Calculations on KAs4O6Br [P6/mmm, No. 191] with DFT (PBEsol) yield an electron effective mass m* of 0.38 m_e.

Calculations on VTcI6 [R3, No. 146] with r2SCAN+rVV10 yield a maximum on-site magnetic moment of 2.46 μB, a magnetization of 0.00 T and a lowest energy among non-FM spin configurations, referenced to FM of -33.5 meV per magnetic atom.

Calculations on NaCl-type zirconium monoarsenide with DFT (PBEsol) yield a thermal pressure coefficient at 300 K (PBEsol) of 3.92 MPa/K.

Calculations on NbIrGe [Pnma, No. 62] with DFT (PBE) yield a DOS near EF (about ±0.4 eV) of 0.488 states/eV per atom.